DFT results

As measured, BaCl2·2H2O (P21/c) has a standard entropy of 202.9 J/(mol K) for BaCl2(H2O)2 (298 K).
Q: What does r2SCAN meta-GGA give for BaCl₂·2H₂O (P2₁/c)?
A: The entropy of lattice vibrations at 50 K is 24.3 J/(mol K), the entropy of lattice vibrations at 100 K is 70.2 J/(mol K), the entropy of lattice vibrations at 200 K is 144.0 J/(mol K), the entropy of lattice vibrations at 298 K is 198.0 J/(mol K), the entropy of lattice vibrations at 600 K is 309.6 J/(mol K) and the entropy of lattice vibrations at 1000 K is 400.5 J/(mol K).

Task: estimate the r2SCAN meta-GGA result for RhPdPt (Pmmn).
Answer: E above hull 12 meV/atom, crystal binding energy relative to isolated atoms 5.09 eV atom⁻¹, electronic density of states at the Fermi level N(E_F) 1.57 per eV per atom, band-structure Sommerfeld coefficient γ_band 11.13 mJ/(mol K²), mass per unit volume 15.32 g/cm^3 and formation energy per atom including spin-orbit coupling -0.023 eV atom⁻¹

Task: estimate the r2SCAN meta-GGA result for La₃GaSn₆ (Cmmm).
Answer: E above hull 34 meV/atom, crystal binding energy relative to isolated atoms 4.08 eV atom⁻¹, electronic density of states at the Fermi level N(E_F) 0.59 per eV per atom, band-structure Sommerfeld coefficient γ_band 13.8 mJ/(mol K²), mass per unit volume 7.05 g/cm^3 and formation energy per atom including spin-orbit coupling -0.662 eV atom⁻¹

Q: What does r2SCAN meta-GGA give for BaPd₂Al₂ (I4/mmm)?
A: The E above hull is 64 meV/atom, the crystal binding energy relative to isolated atoms is 4.18 eV atom⁻¹, the electronic density of states at the Fermi level N(E_F) is 0.46 per eV per atom, the band-structure Sommerfeld coefficient γ_band is 5.45 mJ/(mol K²) and the mass per unit volume is 6.11 g/cm^3.

Q: What does r2SCAN meta-GGA give for VIrPt₂ (Ama2)?
A: The E above hull is 63 meV/atom, the crystal binding energy relative to isolated atoms is 6.26 eV atom⁻¹, the electronic density of states at the Fermi level N(E_F) is 0.85 per eV per atom, the band-structure Sommerfeld coefficient γ_band is 8.04 mJ/(mol K²), the mass per unit volume is 18.31 g/cm^3 and the formation energy per atom including spin-orbit coupling is -0.462 eV atom⁻¹.

Q: What does PBEsol+DMFT give for VPdN2 (I-42d)?
A: The electronic specific heat coefficient is 9.788 mJ/(mol K²).

Task: estimate the PBEsol+DMFT result for Mg₂TiAu₃ (P4/mmm).
Answer: electronic specific heat coefficient 18.402 mJ/(mol K²)

Task: estimate the r2SCAN meta-GGA result for ScCoAsH (P4/nmm).
Answer: E above hull 84 meV/atom, crystal binding energy relative to isolated atoms 4.20 eV atom⁻¹, electronic density of states at the Fermi level N(E_F) 0.45 per eV per atom, band-structure Sommerfeld coefficient γ_band 4.24 mJ/(mol K²) and mass per unit volume 6.15 g/cm^3